Q: What does N12 give for a film, in (101) orientation, of Ta3WRu2 intermetallic (approx. thickness: 9 Å, orientation: {310} (parent cubic basis), substitution: Cu for outermost Ru)?
A: The density of states within about 0.2 eV of the Fermi energy is 0.869 states/eV per atom.

Q: What does DFT-PBEsol give for the (110) face of Nb4Mo intermetallic (No. 87) (slab thickness = 20.6 Å)?
A: The density of states within about 0.2 eV of the Fermi energy is 1.095 states/eV per atom.

Q: What does DFT (LDA) give for HfAuZn2 intermetallic (No. 216)?
A: The density of states within about 0.2 eV of the Fermi energy is 0.335 states/eV per atom and the average v_F is 6.853 10⁵ m/s.

Q: What does BEEF-vdW give for CaLaIn4 intermetallic (No. 44) (uniaxial strain ε = -2% along [100])?
A: The density of states within about 0.2 eV of the Fermi energy is 0.574 states/eV per atom, the E_strain is 2.172 meV per atom and the uniaxial stress (tension positive) is -1.214 GPa.

Task: estimate the DFT-HSE06 result for UAsTe (No. 129).
Answer: density of states within about 0.2 eV of the Fermi energy 0.326 states/eV per atom, spin polarization ratio near the Fermi energy 35.60 % and highest spin moment of any atom 2.019 μ_B
When UAsTe (UGeTe type, I4/mmm) is measured, the ordered moment is 1.6 μB (for U).

Q: What does DFT-r2SCAN give for PbSi3 (lead silicide) (No. 12)?
A: The density of states within about 0.2 eV of the Fermi energy is 0.059 states/eV per atom.

Task: estimate the SCAN result for Ca2BiSb2 (calcium bismuth antimonide) (No. 71) (-1.2% (100) biaxial strain).
Answer: density of states within about 0.2 eV of the Fermi energy 0.382 states/eV per atom

Q: What does DFT-r2SCAN give for WRuIr2 (Amm2)?
A: The density of states within about 0.2 eV of the Fermi energy is 0.391 states/eV per atom.

Q: What does DFT-r2SCAN give for scandium antimonide (No. 194)?
A: The density of states within about 0.2 eV of the Fermi energy is 0.189 states/eV per atom, the average v_F is 4.916 10⁵ m/s, the ħω_p (directional average) is 2.234 eV, the basal-plane Drude plasma energy ħω_p is 2.361 eV, the direction-averaged ρλ is 56.95 10⁻¹⁶ Ω m² and the in-plane ρλ product is 50.93 10⁻¹⁶ Ω m².

Task: estimate the HISS+SOC result for ZnAu2Sn (Fm-3m).
Answer: density of states within about 0.2 eV of the Fermi energy 0.393 states/eV per atom and average v_F 11.16 10⁵ m/s

Q: What does LDA (VWN) give for SrZn4Si3 (strontium zinc silicide) (No. 123) (cell parameters taken from CaZn4Si3)?
A: The density of states within about 0.2 eV of the Fermi energy is 0.211 states/eV per atom.

Task: estimate the r²SCAN+SOC result for ZrNbSn2Sb2 (P4mm).
Answer: density of states within about 0.2 eV of the Fermi energy 0.298 states/eV per atom

Task: estimate the DFT-PBEsol result for Pd5InP (palladium indium phosphide) (No. 123).
Answer: density of states within about 0.2 eV of the Fermi energy 0.148 states/eV per atom

Q: What does DFT-PBEsol give for Mo2IrPt5 intermetallic (No. 38) (+2% (001) biaxial strain, out-of-plane dimension fixed)?
A: The density of states within about 0.2 eV of the Fermi energy is 0.830 states/eV per atom, the E_strain is 24.01 meV per atom and the average in-plane normal stress (+ tensile, − compressive) is 12.43 GPa.

Q: What does optB88-vdW give for NiWTe (nickel tungsten telluride) (No. 156)?
A: The density of states within about 0.2 eV of the Fermi energy is 1.038 states/eV per atom, the average v_F is 2.576 10⁵ m/s, the elastic tensor component C11 is 83.42 GPa, the elastic tensor component C12 is 28.57 GPa, the elastic tensor component C13 is 56.62 GPa and the elastic tensor component C33 is 143.8 GPa.

Task: estimate the HISS result for Ta3Ti2W3 intermetallic (No. 71) (uniaxial strain ε = -1.6% along [001]).
Answer: density of states within about 0.2 eV of the Fermi energy 0.686 states/eV per atom, E_strain 3.352 meV per atom and uniaxial stress (tension positive) -3.523 GPa

Q: What does r²SCAN+rVV10 give for Ir7Ga intermetallic (No. 225)?
A: The density of states within about 0.2 eV of the Fermi energy is 0.831 states/eV per atom.

Q: What does WC give for VCo (Pm-3m)?
A: The density of states within about 0.2 eV of the Fermi energy is 1.058 states/eV per atom, the average v_F is 2.650 10⁵ m/s, the spin polarization ratio near the Fermi energy is 69.49 % and the highest spin moment of any atom is 1.183 μ_B.

Task: estimate the DFT-PBEsol result for Co4Rh intermetallic (No. 87).
Answer: density of states within about 0.2 eV of the Fermi energy 1.313 states/eV per atom, spin polarization ratio near the Fermi energy -50.02 %, highest spin moment of any atom 1.702 μ_B, magnetocrystalline anisotropy energy (MAE, easy axis positive) -0.018 meV per atom, magnetocrystalline anisotropy energy density (positive for an easy axis) -0.259 MJ/m³ and local orbital moment on the most magnetic species 0.075 μ_B

Task: estimate the AM05 result for Zr2WTi2C5 (zirconium tungsten titanium carbide) (No. 160) (uniaxial strain ε = -1% along [0001]).
Answer: density of states within about 0.2 eV of the Fermi energy 0.276 states/eV per atom

Q: What does DFT-r2SCAN give for chromium nitride (No. 194) (uniaxial strain ε = -1% along [1-100])?
A: The density of states within about 0.2 eV of the Fermi energy is 0.668 states/eV per atom, the E_strain is 1.586 meV per atom and the uniaxial stress (tension positive) is -5.848 GPa.

Task: estimate the SCAN+rVV10 result for Ir4HgIn3 intermetallic (No. 123).
Answer: density of states within about 0.2 eV of the Fermi energy 0.229 states/eV per atom

Task: estimate the HISS result for LaNiCuSi2 (lanthanum nickel copper silicide) (No. 119).
Answer: density of states within about 0.2 eV of the Fermi energy 0.305 states/eV per atom

Task: estimate the LAK result for IrPt intermetallic (No. 141).
Answer: density of states within about 0.2 eV of the Fermi energy 1.142 states/eV per atom and average v_F 4.438 10⁵ m/s